compound & symmetry & system & functional & result \\
\hline
SeF & P1 & - & r2SCAN+rVV10 & E_above_hull 96 meV/atom; cohesion energy 2.84 eV/atom; calculated density 4.38 g cm⁻³ \\
Ti2BaO5 & C2 & Ba diffusion via vacancies, ion charge: 2, path: the easiest & r2SCAN on a learned potential's paths & migration barrier 2.85 eV \\